Simulation summary

According to DFT (r2SCAN), Hf2Co3Ru [R-3m] has a Hf 5d partial density of states at the Fermi level per eV per Hf atom of 0.59, a Ru 4d partial density of states at the Fermi level per eV per Ru atom of 0.58 and a Co 3d partial density of states at the Fermi level per eV per Co atom of 0.86.

At the DFT (r2SCAN) level, Ba8RhAu2Sn [P2/m] shows a Ba 5d partial density of states at the Fermi level per eV per Ba atom of 0.76, a Rh 4d partial density of states at the Fermi level per eV per Rh atom of 0.11, an Au 5d partial density of states at the Fermi level per eV per Au atom of 0.016, a Sn 5s partial density of states at the Fermi level per eV per Sn atom of 0.062 and a Sn 5p partial density of states at the Fermi level per eV per Sn atom of 0.97.

According to DFT (r2SCAN), AgPd3Zr8 [P4/mmm] has a Zr 4d partial density of states at the Fermi level per eV per Zr atom of 0.59, a Pd 4d partial density of states at the Fermi level per eV per Pd atom of 0.25 and an Ag 4d partial density of states at the Fermi level per eV per Ag atom of 0.038.

At the DFT (r2SCAN) level, SnCo3La2 [R-3m] shows a La 5d partial density of states at the Fermi level per eV per La atom of 0.68, a La 4f partial density of states at the Fermi level per eV per La atom of 0.088, a Co 3d partial density of states at the Fermi level per eV per Co atom of 0.63, a Sn 5s partial density of states at the Fermi level per eV per Sn atom of 0.022 and a Sn 5p partial density of states at the Fermi level per eV per Sn atom of 0.37.

At the DFT (r2SCAN) level, Co2Y2SiC [Immm] shows an Y 4d partial density of states at the Fermi level per eV per Y atom of 0.20, a Co 3d partial density of states at the Fermi level per eV per Co atom of 0.22, a Si 3p partial density of states at the Fermi level per eV per Si atom of 0.11 and a C 2p partial density of states at the Fermi level per eV per C atom of 0.076.

At the DFT (r2SCAN) level, InAg2BaGe [Imm2] shows a Ba 5d partial density of states at the Fermi level per eV per Ba atom of 0.67, an Ag 4d partial density of states at the Fermi level per eV per Ag atom of 0.040, an In 5s partial density of states at the Fermi level per eV per In atom of 0.074, an In 5p partial density of states at the Fermi level per eV per In atom of 0.27, a Ge 4s partial density of states at the Fermi level per eV per Ge atom of 0.040 and a Ge 4p partial density of states at the Fermi level per eV per Ge atom of 0.47.

At the DFT (r2SCAN) level, Ga3Rh2 [I4/mmm] shows a Rh 4d partial density of states at the Fermi level per eV per Rh atom of 0.96, a Ga 4s partial density of states at the Fermi level per eV per Ga atom of 0.065 and a Ga 4p partial density of states at the Fermi level per eV per Ga atom of 0.24.

At the r2SCAN+rVV10 level, PaPo2 [Immm] shows a Pa 6d partial density of states at the Fermi level per eV per Pa atom of 0.15, a Pa 5f partial density of states at the Fermi level per eV per Pa atom of 1.19 and a Po 6p partial density of states at the Fermi level per eV per Po atom of 0.077.

At the DFT (r2SCAN) level, IrFe2Ti [P4/mmm] shows a Ti 3d partial density of states at the Fermi level per eV per Ti atom of 0.31, a Fe 3d partial density of states at the Fermi level per eV per Fe atom of 0.46 and an Ir 5d partial density of states at the Fermi level per eV per Ir atom of 0.20.

At the DFT (r2SCAN) level, YMgCu2Ge2 [P-3m1] shows an Y 4d partial density of states at the Fermi level per eV per Y atom of 0.56, a Cu 3d partial density of states at the Fermi level per eV per Cu atom of 0.13, a Ge 4s partial density of states at the Fermi level per eV per Ge atom of 0.016 and a Ge 4p partial density of states at the Fermi level per eV per Ge atom of 0.47.

At the DFT (r2SCAN) level, Rh2Y3 [P-3m1] shows an Y 4d partial density of states at the Fermi level per eV per Y atom of 0.63 and a Rh 4d partial density of states at the Fermi level per eV per Rh atom of 0.12.

According to DFT (r2SCAN), AgPdYLa [F-43m] has a La 5d partial density of states at the Fermi level per eV per La atom of 0.86, a La 4f partial density of states at the Fermi level per eV per La atom of 0.12, an Y 4d partial density of states at the Fermi level per eV per Y atom of 0.98, a Pd 4d partial density of states at the Fermi level per eV per Pd atom of 0.22 and an Ag 4d partial density of states at the Fermi level per eV per Ag atom of 0.070.

According to DFT (r2SCAN), ZrCoIn [Pmma] has a Zr 4d partial density of states at the Fermi level per eV per Zr atom of 0.49, a Co 3d partial density of states at the Fermi level per eV per Co atom of 0.67, an In 5s partial density of states at the Fermi level per eV per In atom of 0.018 and an In 5p partial density of states at the Fermi level per eV per In atom of 0.29.

According to DFT (r2SCAN), AlCu2SeS2 [Cc] has a Cu 3d partial density of states at the Fermi level per eV per Cu atom of 0.73, an Al 3p partial density of states at the Fermi level per eV per Al atom of 0.046, a Se 4p partial density of states at the Fermi level per eV per Se atom of 0.35 and a S 3p partial density of states at the Fermi level per eV per S atom of 0.65.

At the DFT (r2SCAN) level, Pd3Au2Al2 [C2/m] shows a Pd 4d partial density of states at the Fermi level per eV per Pd atom of 0.23, an Au 5d partial density of states at the Fermi level per eV per Au atom of 0.075 and an Al 3p partial density of states at the Fermi level per eV per Al atom of 0.32.

According to DFT (r2SCAN), Hf3NiIr2Zn2Al [Amm2] has a Hf 5d partial density of states at the Fermi level per eV per Hf atom of 0.74, a Ni 3d partial density of states at the Fermi level per eV per Ni atom of 0.41, an Ir 5d partial density of states at the Fermi level per eV per Ir atom of 0.33, a Zn 3d partial density of states at the Fermi level per eV per Zn atom of 0.012 and an Al 3p partial density of states at the Fermi level per eV per Al atom of 0.43.

At the DFT (r2SCAN) level, InNiCoZr [F-43m] shows a Zr 4d partial density of states at the Fermi level per eV per Zr atom of 0.36, a Co 3d partial density of states at the Fermi level per eV per Co atom of 0.091, a Ni 3d partial density of states at the Fermi level per eV per Ni atom of 0.19, an In 5s partial density of states at the Fermi level per eV per In atom of 0.006 and an In 5p partial density of states at the Fermi level per eV per In atom of 0.13.

At the DFT (r2SCAN) level, Zr2MnLi3Se6 [C2/m] shows a Mn 3d partial density of states at the Fermi level per eV per Mn atom of 0.19, a Zr 4d partial density of states at the Fermi level per eV per Zr atom of 1.15 and a Se 4p partial density of states at the Fermi level per eV per Se atom of 0.070.

According to DFT (r2SCAN), Ru2Sc3 [I4/mmm] has a Sc 3d partial density of states at the Fermi level per eV per Sc atom of 0.46 and a Ru 4d partial density of states at the Fermi level per eV per Ru atom of 0.20.

At the DFT (r2SCAN) level, Pt7Pd4Sb [C2/m] shows a Pd 4d partial density of states at the Fermi level per eV per Pd atom of 1.01, a Pt 5d partial density of states at the Fermi level per eV per Pt atom of 1.27, a Sb 5s partial density of states at the Fermi level per eV per Sb atom of 0.15 and a Sb 5p partial density of states at the Fermi level per eV per Sb atom of 0.19.

According to DFT (r2SCAN), CuNi [Pnma] has a Ni 3d partial density of states at the Fermi level per eV per Ni atom of 1.20 and a Cu 3d partial density of states at the Fermi level per eV per Cu atom of 0.16.

At the r2SCAN+rVV10 level, CuY6Br10 [P-1] shows an Y 4d partial density of states at the Fermi level per eV per Y atom of 0.80, a Cu 3d partial density of states at the Fermi level per eV per Cu atom of 0.34 and a Br 4p partial density of states at the Fermi level per eV per Br atom of 0.029.

According to DFT (r2SCAN), Au2Ag2Ca3 [Cmmm] has a Ca 3d partial density of states at the Fermi level per eV per Ca atom of 0.45, an Ag 4d partial density of states at the Fermi level per eV per Ag atom of 0.027 and an Au 5d partial density of states at the Fermi level per eV per Au atom of 0.042.

According to DFT (r2SCAN), Pt12PdNi3 [P4/mmm] has a Ni 3d partial density of states at the Fermi level per eV per Ni atom of 1.81, a Pd 4d partial density of states at the Fermi level per eV per Pd atom of 0.99 and a Pt 5d partial density of states at the Fermi level per eV per Pt atom of 1.09.